When Zr$_4$V$_4$Ni$_3$Ru (Amm2) is calculated with DFT-r2SCAN, the energy above hull is 60 meV/atom, the cohesive energy is 5.44 eV/atom, the states at Fermi level is 0.78 per eV per atom, the unenhanced Sommerfeld coefficient is 22.1 mJ/(mol K²) and the density is 7.53 g/cm³.
We ran DFT-r2SCAN on Ba$_4$SnBi (I4$_1$/amd) and found that its energy above hull is 31 meV/atom, its cohesive energy is 3.14 eV/atom, its states at Fermi level is 0.32 per eV per atom, its unenhanced Sommerfeld coefficient is 4.62 mJ/(mol K²), its density is 4.91 g/cm³ and its formation energy with spin-orbit coupling is -0.855 eV/atom.
We ran r2SCAN+U on Cu$_3$TiCl$_2$F$_6$ (C2/m) and found that its energy above hull is 44 meV/atom, its states at Fermi level is 0.37 per eV per atom, its unenhanced Sommerfeld coefficient is 10.3 mJ/(mol K²) and its density is 3.59 g/cm³.
When Cu$_6$Sn$_5$ with silver occupying 2 out of 12 copper sites and zinc occupying 4 out of 10 tin sites is calculated with DFT-r2SCAN (remark: it fails the test of stability), the volume change on forming from the elements is -0.88 %, the heat of formation is 0.0017 eV/atom and the energy above competing phases is 0.0692 eV/atom.